Hg6S3SeTe2 in P3m1 by DFT-LDA → unit-cell volume 338.5 Å³, number of formula units Z 1, volume per atom 28.21 Å³
Sc5PBi4 in Immm by GGA-PBEsol → unit-cell volume (20 atoms) 490.1 Å³, volume per atom 24.50 Å³
intermetallic MgTaRh2 in I4/mmm by r2SCAN meta-GGA → unit-cell volume (Z = 2) 121.6 Å³
Pr3AsBr3 in I4_132 by r²SCAN+rVV10 → unit-cell volume 1710 Å³, number of atoms in the cell 56, volume per atom 30.54 Å³
DyCuS2 in P3m1 by vdW-DF3-opt2 → unit-cell volume 79.88 Å³, number of formula units Z 1, volume per atom 19.97 Å³
B2 NiAl by PET-MAD-S 1.6 (machine-learned potential) → unit-cell volume 23.47 Å³, number of atoms in the cell 2
Sr2BH4I3 in Pm by r2SCAN meta-GGA → unit-cell volume 264.6 Å³, number of atoms in the cell 10
NaIn3P2S2 in P-4m2 by GGA-PBEsol → unit-cell volume 208.7 Å³, number of atoms in the cell 8
tin copper germanide (SnCuGe) in F-43m by revTPSS → unit-cell volume 224.2 Å³, number of formula units Z 4
niobium tungsten silicide (NbW4Si10) in I4/mmm by r2SCAN meta-GGA → unit-cell volume 408.9 Å³, number of atoms in the cell 30
calcium titanium oxide (CaTi2O4) in Cmcm by HISS → unit-cell volume (28 atoms) 297.8 Å³, volume per atom 10.64 Å³
rock-salt yttrium monotelluride by r2SCAN meta-GGA → unit-cell volume (Z = 4) 234.1 Å³
rock-salt hafnium(III) nitride in Fm-3m by r²SCAN+rVV10 → unit-cell volume (Z = 4) 92.00 Å³, volume per atom 11.50 Å³
IrAl3 in C2/m by GGA-PBEsol → unit-cell volume 115.9 Å³, number of formula units Z 2
vanadium aluminum antimonide (VAlSb) in P3_112 by PET-OMat-S (machine-learned potential) → unit-cell volume 152.9 Å³, number of atoms in the cell 9
intermetallic CuAu8Al2 in P-1 by r2SCAN meta-GGA → unit-cell volume (11 atoms) 186.8 Å³, volume per atom 16.98 Å³